We ran r2SCAN+rVV10 shifted to the HSE06 gap on BaSrNCl (R-3m) and found that its real part of the refractive index at 589 nm with the electric field perpendicular to c is 2.28 and its n_c(589 nm) is 2.26. We ran r2SCAN+rVV10 with HSE06 band edges on Fm-3m AgBr(100) on C2/m Al2O3(100) and found that its valence band offset of AgBr with respect to Al2O3 is 1.92 eV and its conduction band offset of AgBr with respect to Al2O3 is -2.78 eV. When BaSr3O4 (Pm-3m) (-1% biaxial strain in the (001) plane) is calculated with SevenNet-0 (machine-learned potential), the lowest zone-centre optic mode frequency (negative when imaginary) is 75.31 1/cm. We ran rMS-RPBEl on the Ba-Sr-Pt-Zn compound BaSrPtZn (R3m) (remark: doubtful) and found that its Fermi-surface average of v_F is 3.335 10⁵ m/s. When the Sr-Mg-Ni-Sn compound Sr2MgNiSn6 (P-3m1) is calculated with DFT (r2SCAN), the number of 3d electrons per nickel atom in filled states is 9.0, the band center ε_3d − E_F of occupied Ni states is -2.27 eV, the number of 5s electrons per tin atom in filled states is 1.6, the band center ε_5s − E_F of occupied Sn states is -7.42 eV, the number of 5p electrons per tin atom in filled states is 3.0 and the band center ε_5p − E_F of occupied Sn states is -2.91 eV. When AuCu3 (I4/mmm) (+1.5% uniaxial strain along [001]) is calculated with DFT-PBEsol, the DOS within ~0.2 eV of E_F is 0.282 states/eV per atom, the Fermi-surface average of v_F is 10.33 10⁵ m/s, the strain-induced change in total energy is 0.766 meV atom⁻¹ and the longitudinal stress in uniaxial tension (+) or compression (−) is 1.434 GPa. When LiBaGaAs2 (C2/m) is calculated with DFT (r2SCAN), the energy above the convex hull is 0.0 meV atom⁻¹, the atomisation energy per atom is 3.39 eV/atom and the crystallographic density D_x is 5.00 g/cm3. When LiYbBO3 (P21/c) is calculated with DFT (r2SCAN), the average volume per atom is 10.7 Å³/atom.